Calculated properties

Task: estimate the r2SCAN+rVV10 result for Ba3(O2)7 (Amm2).
Answer: net magnetic moment per f.u. 8.00 Bohr magnetons

Task: estimate the DFT (LDA) result for MnCr3Pt12 intermetallic (Im-3m, #229) (remark: another spin order may be lower).
Answer: magnetic moment 11.81 μB per formula unit

Q: What does DFT (r2SCAN) give for Li4BaS3 (I-42m)?
A: The total spin moment per formula unit is 0.00 μB.

Task: estimate the DFT-PBEsol result for RhCo intermetallic (R-3m, #166) (remark: another spin order may be lower).
Answer: net magnetic moment 1.80 μB per formula unit

Q: What does DFT (r2SCAN) give for LiMg (R-3m)?
A: The net magnetic moment per f.u. is 0.00 Bohr magnetons.

Task: estimate the r2SCAN+rVV10 result for CsBiZnTe3 (cesium bismuth zinc telluride) (Cmcm, #63).
Answer: total spin moment per formula unit 0.00 μB

Q: What does HSE06+D3 give for Ag2InGaTe4 (I-42m)?
A: The total spin moment is 0.00 μB per formula unit.

Task: estimate the revPBE result for L12 MnNi3 (Pm-3m).
Answer: total spin moment per formula unit 4.99 μB

Q: What does optB86b-vdW give for copper(II) aluminate spinel?
A: The total magnetic moment is 1.00 μB/formula unit.

Task: estimate the r2SCAN+rVV10 result for Rb2AgIrBr6 (rubidium silver iridium bromide) (Fm-3m, #225).
Answer: total magnetic moment 0.00 μB/formula unit

Q: What does r2SCAN+rVV10 give for PtWCl6 (R-3)?
A: The total moment μ_tot is 0.00 μB per formula unit.

Task: estimate the DFT-PBEsol result for Sc5SiS4 (I4/m).
Answer: total spin moment 0.00 μB per formula unit

Q: What does DFT (r2SCAN) give for K4Ni2O5 (potassium nickel oxide) (P21/c, #14)?
A: The magnetic moment is 0.00 μB/formula unit.

Q: What does DFT (r2SCAN) give for lithium scandium tetrafluoride (LiScF4) (Pbcn, #60)?
A: The net magnetic moment is 0.00 μB/formula unit.

Q: What does PBE+U give for Gd4NiGa12 intermetallic (Im-3m, #229)?
A: The total magnetic moment is 0.00 μB/formula unit.

Task: estimate the DFT (r2SCAN) result for Ta2TiVO8 (Cmmm) (remark: another spin order may be lower).
Answer: magnetic moment 2.98 μB per formula unit

Task: estimate the r2SCAN+SOC result for Mn3Ir intermetallic (Pm-3m, #221).
Answer: net magnetic moment per f.u. 12.53 Bohr magnetons

Q: What does r2SCAN+rVV10 give for NaSrZn3Si (sodium strontium zinc silicide) (Fmmm, #69)?
A: The net moment is 0.00 μB/formula unit.

Task: estimate the DFT (r2SCAN) result for LiMgPdSn-type CoGaMnNi.
Answer: magnetic moment 5.05 μB/formula unit

Q: What does DFT (r2SCAN) give for MoO6Te (R-3, #148)?
A: The total magnetic moment per formula unit is 0.00 μB.

Q: What does HSE06+D3 give for orthorhombic silver(I) nitrate?
A: The net moment per formula unit is 0.00 μB.

Q: What does DFT (r2SCAN) give for Fe2Ni21B6 (iron nickel boride) (Fm-3m, #225)?
A: The magnetic moment is 11.3 μB per formula unit.

Q: What does DFT (r2SCAN) give for CoNiAs4 (cobalt nickel arsenide) (P21/c, #14)?
A: The net magnetic moment per f.u. is 0.00 Bohr magnetons.

Task: estimate the LDA (VWN) result for Fe2CoNi intermetallic (P4/mmm, #123).
Answer: total moment μ_tot 7.63 μB per formula unit

Q: What does r2SCAN+rVV10 give for HfBrCl (C2/m)?
A: The total magnetic moment per formula unit is 0.00 μB.

Q: What does DFT-PBE give for FeCo2 intermetallic (Pnma, #62)?
A: The total magnetic moment per formula unit is 6.16 μB.

Task: estimate the DFT (LDA) result for Cu2InO6Sb (R3, #146).
Answer: net magnetic moment 0.00 μB/formula unit

Q: What does r2SCAN+rVV10 give for WCoP (Pnma)?
A: The total spin moment is 0.00 μB per formula unit.

Q: What does revPBE give for rock-salt ytterbium monophosphide?
A: The total spin moment per formula unit is 0.00 μB.

Task: estimate the DFT-PBE result for V2Co9Ni3As7 (P-6) (remark: another spin order may be lower).
Answer: total spin moment per formula unit 9.47 μB

Task: estimate the r2SCAN+rVV10 result for LaZnSiSb (Pmmn).
Answer: total magnetic moment per formula unit 0.00 μB

Q: What does DFT (LDA) give for antimony tritelluride (Sb2Te3) (R-3m, #166)?
A: The magnetic moment is 0.00 μB per formula unit.